formula & symmetry & theory & electronic density of states at the Fermi level N(E$_F$) [per eV per atom] \\
\hline
orthorhombic ordered Zr$_{1.5}$Ti$_{0.5}$Ga & Cmmm, #65 & DFT-r2SCAN & 0.63 \\